DFT results

B4Ca2Ir5 in #69 by DFT (r2SCAN) -> mean Bader charge on calcium atoms 1.44 e, mean Bader charge on iridium atoms -0.63 e, mean Bader charge on boron atoms 0.07 e
CrGaMnN in #164 by DFT (r2SCAN) -> mean Bader charge on chromium atoms 1.06 e, mean Bader charge on manganese atoms 0.95 e, mean Bader charge on gallium atoms -0.44 e, mean Bader charge on nitrogen atoms -1.56 e
GaPt5Zn4 in #123 by DFT (r2SCAN) -> mean Bader charge on platinum atoms -0.71 e, mean Bader charge on zinc atoms 0.66 e, mean Bader charge on gallium atoms 0.90 e
CaMn2O4 in #63 by r²SCAN+U -> mean Bader charge on calcium atoms 1.57 e, mean Bader charge on manganese atoms 1.80 e, mean Bader charge on oxygen atoms -1.29 e